r²SCAN gives FeRuPt6 (space group C2/m, No. 12) an electrons per atom (filled shells, Fe 3d) of 6.4, a band centre from the Fermi level (filled shells, Fe 3d) of -3.96 eV, an electrons per atom (filled shells, Ru 4d) of 7.1, a band centre from the Fermi level (filled shells, Ru 4d) of -2.94 eV, an electrons per atom (filled shells, Pt 5d) of 8.9 and a band centre from the Fermi level (filled shells, Pt 5d) of -3.63 eV. r2SCAN+rVV10 gives Ba2Ni (space group P6_3mc, No. 186) an electrons per atom (filled shells, Ba 5p) of 6.0, a band centre from the Fermi level (filled shells, Ba 5p) of -14.07 eV, an electrons per atom (filled shells, Ni 3d) of 9.2 and a band centre from the Fermi level (filled shells, Ni 3d) of -1.37 eV.